We ran DFT-r2SCAN on SrVAsO6 (space group P-31c) and found that its second-order elastic constant C11 is 256 GPa, its second-order elastic constant C12 is 131 GPa, its second-order elastic constant C13 is 59.4 GPa, its second-order elastic constant C33 is 133 GPa, its second-order elastic constant C44 is 44.0 GPa and its second-order elastic constant C15 is 24.9 GPa.
When Zr3PdPt2ZnIn2 (space group Amm2) is calculated with DFT-r2SCAN, the volume is 19 Å^3/atom.
We ran r2SCAN+U on Ba3Ta2MoO9 (space group P-3m1) and found that its Mo quadrupolar coupling magnitude is 0.178 MHz and its frequency of the uppermost Mo NQR line is 0.053 MHz.
We ran HSE12+SOC on BaSiO3 (space group R-3m) (+2.4% biaxial strain in the (11-20) plane, other dimensions held) and found that its computed bandgap energy is 5.3 eV.
When Sc6Ga2CO (space group P4/mmm) is calculated with DFT-r2SCAN (remark: metallic, and in good metals electrons carry most of the heat), the B/G ratio is 1.26, the P-wave velocity VP is 7.26 km/s, the transverse elastic wave velocity vt is 4.51 km/s, the mean sound velocity vm is 4.97 km/s, the Debye temperature TD is 575 K and the κL,min is 1.4 W/m-K.
When Ag2Cr2RhS6 (space group C2/m) is calculated with DFT-r2SCAN, the shear elastic modulus is 15.4 GPa, the elastic modulus (E) is 42.4 GPa, the Poisson coefficient is 0.38, the ρ_calc is 4.61 g cm⁻³, the bulk modulus is 51.6 GPa and the AU is 15.
We ran r2SCAN with HSE06 band edges on a vacant Ca site (Va_Ca) in CaGe4O9 (space group C2) and found that its N_unpaired (q = +2) is 2, its N_unpaired (q = +1) is 1, its N_unpaired (q = 0) is 0.00, its N_unpaired (q = -1) is 1 and its N_unpaired (q = -2) is 0.00.
When TaNbC (space group Pnma) is calculated with DFT-r2SCAN, the (ρλ)_max (worst transport axis) is 40.5 ×10⁻¹⁶ Ω m².
We ran DFT-r2SCAN on AgAu5Al4 (space group Immm) and found that its average Ag Bader charge is 0.21 e, its average Au Bader charge is -1.38 e and its average Al Bader charge is 1.68 e.
When NpMoO4(OH)2 (space group P-1) is calculated with DFT-r2SCAN, the electron effective mass at 17° from [1−11] is 2.2 m_0, the electron effective mass at 17° from [11−1] is 2.4 m_0 and the electron effective mass at 12° from [1−1−1] is 7.6 m_0.
When Zn2PtBr8 (space group C2/m) is calculated with r2SCAN+rVV10, the DOS effective mass md* of the conduction band is 11 m_0, the effective density of states for electrons at room temperature is 8.7e+20 cm⁻³, the CB1–CB2 separation is 0.10 eV, the effective hole mass is 1.7 m_0, the density of states effective mass of holes is 3.1 m_0 and the 300 K effective density of valence-band states NV is 1.4e+20 cm⁻³.
We ran DFT-r2SCAN on LiMnAs (space group F-43m) and found that its enthalpy of formation is -0.7 eV/atom.
When the (10-1) surface of C20H44Li2N4 (space group P-1) (ending in H (out of C2H3) over H, H, CH, H, H, C2H2 (out of C2H3) and H, from the bulk band edges) is calculated with DFT-HSE06, the surface EA is -0.2 eV.
We ran r2SCAN+rVV10 with HSE06 band edges on V on Ga's site in GaAlSb2 (space group R3m) and found that its E_ZPL (hole capture, initial charge -1) is 0.83 eV, its lattice reorganization energy λ (h⁺ capture, initial q = -1) is 0.11 eV, its mean phonon energy Eph for capture of a hole by the -1 charge state is 19 meV, its lower limit of the Huang-Rhys parameter for hole capture at q = -1 is 6.0, its crossing-point barrier for nonradiative multiphonon hole capture by the center in charge state -1 is 1.15 eV and its emission maximum assuming radiative hole capture by a center of charge -1 is 0.72 eV.
When Fm-3m Ag(110) on C2/c MgGeO3(010), fit 2 is calculated with r2SCAN+rVV10 with HSE06 band edges (remark: this method failed a lab check: a barrier's change between two metals on one substrate), the electron Schottky barrier is 0.695 eV and the hole Schottky barrier is 3.89 eV.
When a Nb substitutional on Mo (Nb_Mo) in TaMoAs2 (space group P-3m1) (1 out of 9) is calculated with DFT-HSE06, the mean density of states in a window of roughly ±0.4 eV centred on EF is 0.339 states/eV per atom.
We ran DFT-r2SCAN on NiRh3Pt4 (space group I4/mmm) and found that its Ni 3d PDOS at EF (states/eV/Ni atom) is 1.37, its Rh 4d PDOS at EF (states/eV/Rh atom) is 1.37 and its Pt 5d PDOS at EF (states/eV/Pt atom) is 0.94.
When Pt2Se3Te (space group P3m1) (+2% strain along the [1-100] axis, no transverse cell relaxation) is calculated with HSE06+D3(BJ), the mean density of states in a window of roughly ±0.2 eV centred on EF is 0.215 states/eV per atom, the strain energy is 5.524 meV per atom and the uniaxial stress σ (positive in tension) is 4.312 GPa.
We ran r2SCAN+rVV10 on Co2SeS (space group P2) and found that its shear elastic modulus is 23.7 GPa, its elastic modulus (E) is 54.7 GPa, its Poisson coefficient is 0.15, its ρ_calc is 5.42 g cm⁻³, its bulk modulus is 23.0 GPa and its AU is 1.8.
We ran DFT-r2SCAN on Zr2WGe2Si4 (space group C222) (on the lattice of Ta2WGe2Si4) and found that its electron-phonon resistivity at 300 K is 15 μΩ·cm.
When W2CrB2 (space group P4/mbm) is calculated with DFT-r2SCAN, the magnetic moment per atom is 0.0 Bohr magnetons per atom.
When HfTiVN3 (space group P3m1) ((0001) in-plane biaxial strain of +1.6%) is calculated with PET-OMat-S (machine-learned potential), the strain energy is 6.262 meV per atom and the ⟨σ∥⟩ (tension positive) is 6.280 GPa.
When Ag2S (space group Cmcm) is calculated with r2SCAN + SOC, the band gap Eg including spin-orbit coupling (r2SCAN) is 1.48 eV. As measured, Ag2S (P21/c) has a band gap of 1.0 eV (300 K).
When CH10Cl3MnNO2 (space group P2_1/c) is calculated with r2SCAN+U+rVV10, the E_hull is 24 meV per atom and the ρ_calc is 1.94 g cm⁻³.